Computed values

| formula | space group | theory | remark | result |
|---|---|---|---|---|
| rhombohedral titanium disulphide (TiS$_{2}$) | R-3m | r²SCAN+SOC | The undoped crystal's own electrons and holes change the coefficient by 10 μV/K or more up to 10¹⁹ per cm³ at 300 K, up to 10²⁰ at 600 K and up to 10²⁰ at 900 K, and the second set's often at heavier doping and lower temperature too. Those values hang on the gap, and on giving electrons and holes the same relaxation time. r2SCAN usually makes a gap too narrow. HSE06 gives these bands a gap of 0.61 eV | undoped Seebeck coefficient (a, 300 K) 147 μV/K; undoped Seebeck coefficient (a, 600 K) 97 μV/K; undoped Seebeck coefficient (a, 900 K) 70 μV/K; undoped Seebeck coefficient (c, 300 K) -330 μV/K; undoped Seebeck coefficient (c, 600 K) -236 μV/K; undoped Seebeck coefficient (c, 900 K) 12 μV/K |
| orthorhombic Bi$_{2}$SeS$_{2}$ | Immm | HSE06+SOC | - | undoped Seebeck coefficient (300 K) 37 μV/K; undoped Seebeck coefficient (600 K) -21 μV/K; undoped Seebeck coefficient (900 K) -57 μV/K |
| tetragonal YCu$_{2}$ScO$_{2}$Se$_{2}$ | P4mm | r²SCAN+SOC | The undoped crystal's own electrons and holes change the coefficient by 10 μV/K or more up to 10¹⁸ per cm³ at 900 K, and the second set's often at heavier doping and lower temperature too. Those values hang on the gap, and on giving electrons and holes the same relaxation time. r2SCAN usually makes a gap too narrow. HSE06 gives these bands a gap of 2.10 eV | undoped Seebeck coefficient (a, 600 K) 625 μV/K; undoped Seebeck coefficient (a, 900 K) 382 μV/K; undoped Seebeck coefficient (c, 600 K) -958 μV/K; undoped Seebeck coefficient (c, 900 K) -734 μV/K |
| tetragonal BiOSe | I4/mmm | HSE06+SOC | - | undoped Seebeck coefficient (a, 600 K) -265 μV/K; undoped Seebeck coefficient (a, 900 K) -201 μV/K; undoped Seebeck coefficient (c, 600 K) -473 μV/K; undoped Seebeck coefficient (c, 900 K) -377 μV/K |